Calculated properties

Task: estimate the MACE-MPA-0 (machine-learned potential) result for O$_6$SnTiYb$_2$ [P4/mmm].
Answer: unit cell volume 122.5 Å³ and number of atoms in the cell 10

Q: What does r2SCAN+SOC give for In3GaP4 [P-4m2]?
A: The volume of the unit cell is 194.3 Å³ and the number of atoms in the cell is 8.

Q: What does Vashishta (force field) give for silicon dioxide (SiO$_2$) [Cc]?
A: The unit-cell volume (24 atoms) is 346.2 Å³.

Task: estimate the r2SCAN meta-GGA result for barium manganese fluoride (BaMnF$_4$) [Cmc2$_1$].
Answer: unit cell volume 380.4 Å³ and number of formula units Z 4

Task: estimate the PET-OMat-S (machine-learned potential) result for Ba$_8$H$_2$OSb$_4$ [I4/mmm].
Answer: cell volume V (Z = 2) 1055 Å³ and volume per atom 35.16 Å³

Q: What does r2SCAN meta-GGA give for Ta11Cr [Cmmm]?
A: The volume of the conventional unit cell is 421.7 Å³ and the number of atoms in the cell is 24.

Q: What does r2SCAN+rVV10 give for wurtzite mercuric selenide?
A: The cell volume (Z = 2) is 116.1 Å³.

Q: What does r2SCAN+rVV10 give for potassium hexafluoroarsenate (KAsF$_6$) [P312]?
A: The cell volume V (8 atoms) is 131.4 Å³ and the volume per atom is 16.42 Å³.

Q: What does optB86b-vdW give for Br$_6$NiSr [R$\bar{3}$m]?
A: The conventional cell volume (hexagonal axes) is 673.2 Å³ and the number of atoms in the cell is 24.

Task: estimate the r2SCAN meta-GGA result for PrRe$_2$ [P6$_3$/mmc].
Answer: conventional cell volume 235.9 Å³ and number of formula units Z 4

Task: estimate the DFT (PBEsol) result for Co$_4$Si [I4/m].
Answer: unit cell volume 102.8 Å³, number of atoms in the cell 10 and volume per atom 10.28 Å³

Task: estimate the DFT (PBEsol) result for HFeO2 [C2/c].
Answer: volume of the conventional unit cell (Z = 4) 136.9 Å³ and volume per atom 8.553 Å³

Q: What does MACE-MPA-0 (machine-learned potential) give for TaZn$_2$ [Fd$\bar{3}$m]?
A: The cell volume V is 356.0 Å³ and the number of atoms in the cell is 24.

Task: estimate the r2SCAN meta-GGA result for CuHg$_2$InS$_4$ [I$\bar{4}$2m].
Answer: unit cell volume 376.3 Å³ and number of formula units Z 2

Q: What does PET-OMat-S (machine-learned potential) give for C$_2$MoNbTi [R3m]?
A: The unit cell volume (hexagonal axes) is 184.2 Å³ and the number of formula units Z is 3.

Q: What does r2SCAN meta-GGA give for Li$_2$MnScSe$_4$ [P2/m]?
A: The unit-cell volume (Z = 1) is 158.1 Å³.